{"compound": "monoclinic Cs₂RbTiCl₆", "space_group": "C2/m", "method": "r2SCAN+U+rVV10", "distance to the convex hull [meV/atom]": 8, "density [g/cc]": 3.14}
{"compound": "LaGdUO6", "space_group": "P-3m1", "method": "r2SCAN", "density [g/cc]": 8.43, "formation energy with respect to competing phases [meV/atom]": 10, "cohesive energy [eV per atom]": 7.05}
{"compound": "WC-type MoP (101̄0)/orthorhombic ScAlN₂ (010) [wurtzite (10-10)] junction", "method": "r2SCAN+rVV10", "smallest cross-interface atomic separation [Å]": 1.80, "potential step due to the interface dipole [eV]": 4.08}
{"compound": "zinc-blende cadmium(II) sulfide", "space_group": "F4̄3m", "observed": "CdS (P63mc): Young's modulus 45 GPa; CdS (hexagonal, P63mc): shear modulus 15 GPa (polycrystal, 293 K), Poisson's ratio 0.38 (293 K, polycrystal average from single-crystal data)", "method": "PBE+D3", "orientation-averaged shear modulus G [GPa]": 15.9, "Young's modulus (isotropic average) [GPa]": 43.9, "ν (polycrystalline)": 0.376, "elastic constant C11 [GPa]": 70.1, "elastic constant C12 [GPa]": 53.2, "elastic constant C13 [GPa]": 53.2}
{"compound": "monoclinic Co(NH₃)₂Cl₂", "space_group": "C2/m", "method": "r2SCAN+U+rVV10", "modulus of the chlorine nuclear quadrupole coupling e²Qq/h [MHz]": 11.4, "highest zero-field quadrupole resonance frequency of the Cl nuclei [MHz]": 5.80}
{"compound": "tetragonal ordered Hf₀.₂Zr₀.₈C", "space_group": "I4/mmm", "method": "r2SCAN", "real part of the dielectric constant at a wavelength of 633 nm": 3.6, "dielectric loss factor ε″ at 633 nm wavelength": 15}
{"compound": "monoclinic Cs₂NiPd₃F₁₂", "space_group": "C2/m", "method": "HSE06", "calculated minimum direct energy gap [eV]": 2.41}
{"compound": "orthorhombic In₅As₃S₃", "space_group": "Pmm2", "method": "HSE06 + SOC", "intrinsic Seebeck coefficient along the a axis at 600 K [μV K⁻¹]": 48, "intrinsic Seebeck coefficient along the a axis at 900 K [μV K⁻¹]": 50, "intrinsic S_bb(600 K) [μV K⁻¹]": -915, "intrinsic S_bb(900 K) [μV K⁻¹]": -646, "Seebeck coefficient along c at zero doping and T = 600 K [μV K⁻¹]": -556, "Seebeck coefficient along c at zero doping and T = 900 K [μV K⁻¹]": -388}
{"compound": "rhombohedral Ba₈RhP₃Cl₄", "space_group": "R3̄m", "method": "r2SCAN+rVV10", "valence-band separation E_v1 − E_v2 [eV]": 0.04}
{"compound": "Mg2Al2S3Te2", "space_group": "P-3m1", "system": "-1.6% biaxial strain in the (0001) plane", "method": "HSE06+D3", "calculated band gap [eV]": 2.87}
{"compound": "tetragonal LiZnInF₆", "space_group": "P4₂nm", "method": "r2SCAN", "modulus of the zinc nuclear quadrupole coupling e²Qq/h [MHz]": 5.83, "highest zero-field quadrupole resonance frequency of the Zn nuclei [MHz]": 1.74, "principal EFG component V_zz at the In site [×10²¹ V/m²]": 4.81, "In-site field-gradient asymmetry parameter": 0.73, "modulus of the indium nuclear quadrupole coupling e²Qq/h [MHz]": 89.9, "highest zero-field quadrupole resonance frequency of the In nuclei [MHz]": 14.3}
{"compound": "orthorhombic RbSrI₃", "space_group": "Cmcm", "method": "r2SCAN+rVV10", "density [g/cc]": 4.15, "formation energy with respect to competing phases [meV/atom]": -1, "cohesive energy [eV per atom]": 3.30}
{"compound": "orthorhombic Sc₃Ni₄Sn₂Si₂", "space_group": "Immm", "method": "r2SCAN", "bulk modulus [GPa]": 125}
{"compound": "YBr3", "space_group": "R-3", "method": "r2SCAN+rVV10 and r2SCAN", "Fröhlich polaron constant α of conduction electrons": 4.62, "conduction-band polaron binding energy [meV]": 123, "Fröhlich α (holes)": 4.17, "E_b (hole polaron) [meV]": 112, "effective longitudinal optical phonon frequency [meV]": 25}
{"compound": "CaTiSe3", "space_group": "P63/mmc", "method": "r2SCAN+rVV10", "mean Bader charge on calcium atoms [e]": 1.61, "mean Bader charge on titanium atoms [e]": 1.67, "mean Bader charge on selenium atoms [e]": -1.09}
{"compound": "Fe2Co2NiIrAl2", "space_group": "P-4m2", "method": "r2SCAN", "principal EFG component V_zz at the Fe site [×10²¹ V/m²]": 2.20, "Fe-site field-gradient asymmetry parameter": 0.90, "principal EFG component V_zz at the Ni site [×10²¹ V/m²]": 1.05, "Ni-site field-gradient asymmetry parameter": 0.00, "modulus of the nickel nuclear quadrupole coupling e²Qq/h [MHz]": 4.11, "highest zero-field quadrupole resonance frequency of the Ni nuclei [MHz]": 2.05}
{"compound": "tetragonal La₅Au₄In", "space_group": "P4/mmm", "method": "r2SCAN", "elastic constant C11 [GPa]": 91.1, "elastic constant C12 [GPa]": 50.9, "elastic constant C13 [GPa]": 56.6, "elastic constant C33 [GPa]": 91.9, "elastic constant C44 [GPa]": 21.0, "elastic constant C66 [GPa]": 24.9}
{"compound": "rhombohedral Ba₃(BO₃)₂ (barium orthoborate)", "space_group": "R3̄c", "method": "r2SCAN + SOC", "SOC-induced valence-band spin splitting [meV]": 0.00, "k-linear spin-splitting coefficient of the valence band [eV Å]": 0.00, "conduction-band spin splitting [meV]": 0.00, "spin-splitting coefficient α for conduction electrons [eV Å]": 0.00}
{"compound": "Sr4SnGeO8", "space_group": "Cmmm", "method": "MS0", "remark": "doubtful: it includes the strain energy of another functional's geometry", "formation energy [eV per atom]": -2.60}
{"compound": "rhombohedral YNiCuZn", "space_group": "R3m", "method": "r2SCAN", "calculated band gap [eV]": 0.00}
{"compound": "rhombohedral FrRb₂Ag₃Bi₂", "space_group": "R3̄m", "method": "PET-MAD-S 1.6 (machine-learned potential)", "lowest ω_opt(Γ) (< 0 if imaginary) [cm⁻¹]": 27.53}
{"compound": "rhombohedral ordered Ga₀.₅Al₀.₅P", "space_group": "R3m", "method": "r2SCAN", "elastic compliance sum S11 + S12 at 0 K [1/TPa]": 4.95, "s13(0 K) [1/TPa]": -1.14, "s33(0 K) [1/TPa]": 6.09}
{"compound": "orthorhombic TaNb₂MoCo₂", "space_group": "Fmm2", "method": "PBEsol", "bulk modulus [GPa]": 238}
{"compound": "hexagonal Mo₃Rh₂Co", "space_group": "P6̄m2", "system": "at 2 GPa", "method": "mBEEF", "total magnetic moment per atom [μ_B/atom]": 0.15}